r2SCAN predicts that ScNi₄Zn intermetallic (F4̄3m) has a volume of the unit cell of 299.3 Å³ and a number of formula units Z of 4.
rev-vdW-DF2 predicts that WMoSeSTe₂ (P3m1) has a volume of the unit cell of 132.0 Å³ and a number of formula units Z of 1.
BLYP gives the tantalum niobium phosphide TaNb₂P₃ (C2) a volume of the unit cell (Z = 4) of 402.4 Å³.
SevenNet-0+D3(BJ) (machine-learned potential) predicts that the potassium tantalum oxide KTaO₃ (Cmmm) has a volume of the unit cell of 271.0 Å³ and a number of formula units Z of 4.
PBEsol gives BaSrCaSiCl₂ (Imm2) (remark: doubtful: it relaxed to a cell whose proportions differ from the given one's by over 8%) a volume of the unit cell (12 atoms) of 367.1 Å³.
r2SCANh gives AgGa(SO4)2 (C2/m) a volume of the unit cell of 295.4 Å³, a number of formula units Z of 2 and a volume per atom of 12.31 Å³.
PBE predicts that Ba₃LaBi₂ intermetallic (Immm) has a volume of the unit cell of 516.0 Å³ and a number of atoms in the cell of 12.
HSE06 predicts that Rb2LaYO4 (P2/m) has a volume of the unit cell (8 atoms) of 147.0 Å³.
r2SCAN predicts that the yttrium magnesium aluminum sulfide Y₃MgAlS₇ (P6₃) has a volume of the unit cell of 502.1 Å³ and a number of atoms in the cell of 24.
PBEsol predicts that NbMoW2 (P4/mmm) has a volume of the unit cell of 63.88 Å³, a number of atoms in the cell of 4 and a volume per atom of 15.97 Å³.
MS-B86bl predicts that RuCuAl₂ intermetallic (Fm3̄m) has a volume of the unit cell (Z = 4) of 210.9 Å³.
PBEsol gives the indium gallium vanadium oxide InGaV₂O₈ (C2/m) a volume of the unit cell of 299.8 Å³ and a number of formula units Z of 2.
PBEsol gives Ti2C (Fd-3m) a volume of the unit cell (Z = 16) of 625.1 Å³ and a volume per atom of 13.02 Å³.
PBEsol gives Rb2Al2Se3S (Pm) a volume of the unit cell of 269.0 Å³, a number of formula units Z of 1 and a volume per atom of 33.62 Å³.
SevenNet-l3i5+D3(BJ) (machine-learned potential) gives the lithium aluminum zirconium oxide LiAlZr₂O₆ (Pmm2) a volume of the unit cell (Z = 1) of 129.4 Å³.
r2SCAN+U gives the sodium iron oxide Na₄Fe₅O₁₀ (P1̄) a volume of the unit cell of 210.5 Å³ and a number of formula units Z of 1.
r2SCAN predicts that Zr2NbAu (P4/mmm) has a volume of the unit cell (4 atoms) of 79.87 Å³.
PET-MAD-S 1.6 (machine-learned potential) predicts that In₂S₂Se (Immm) has a volume of the unit cell (10 atoms) of 245.7 Å³.
PBEsol gives the cobalt indium oxide Co₃In₂O₈ (C2/m) a volume of the unit cell (26 atoms) of 269.5 Å³.
PBEsol+D3(BJ) predicts that BaGeAsP (I2₁2₁2₁) has a volume of the unit cell (Z = 4) of 410.0 Å³ and a volume per atom of 25.63 Å³.
PET-OMAD-S (machine-learned potential) predicts that the magnesium mercury zinc sulfide MgHg₂Zn₂S₅ (Imm2) has a volume of the unit cell of 443.4 Å³, a number of formula units Z of 2 and a volume per atom of 22.17 Å³.
r2SCAN+rVV10 gives PbSc₂B₂O₇ (R32) a volume of the unit cell (hexagonal axes) of 597.2 Å³ and a number of atoms in the cell of 36.
r2SCAN gives Ba₂In₆Sn₃ intermetallic (P6̄2m) a volume of the unit cell (Z = 1) of 347.8 Å³.
N12 predicts that Ag5Au3 (P2/m) has a volume of the unit cell of 137.2 Å³ and a number of atoms in the cell of 8.